ordered Ge0.75Sn0.25 [Fm-3m, cubic]
functional: rSCAN
cell volume (16 atoms): 331.7 Å³

Ba2ThP2 [P-3m1, trigonal]
functional: r²SCAN+rVV10
volume of the conventional unit cell: 183.9 Å³
number of formula units Z: 1
volume per atom: 36.77 Å³

Zr2Co2Ag [C2/m, monoclinic]
functional: DFT-PBEsol
unit cell volume (10 atoms): 159.6 Å³

Mg2Zn3 [Cmce]
functional: DFT-r2SCAN
cell volume: 350.4 Å³
number of formula units Z: 4
volume per atom: 17.52 Å³